Sr2HoCu2GaO7 (Ima2) by r2SCAN -> Néel temperature excluding 4f moments 226 K, magnetic ordering temperature in the mean-field approximation with 4f moments omitted 385 K, paramagnetic Curie temperature θ_p with 4f moments omitted -323 K, magnon band width 441 meV, spin-wave velocity v_sw (maximum) 140 km/s